r²SCAN run on intermetallic La5Y3 [P4/mmm] finished: net magnetic moment μ = 0.00 μB per atom
r2SCAN+U run on calcium iron oxide CaFeO2 [R-3m] (remark: the magnetic order is undecided) finished: net magnetic moment μ = 0.00 μB per atom
r²SCAN run on thallium nickel sulfide TlNi2S2 [I4/mmm] finished: net magnetic moment μ = 0.00 μB per atom
r2SCAN+U run on CsWF6 [C2/c] finished: net magnetic moment μ = 0.12 μB per atom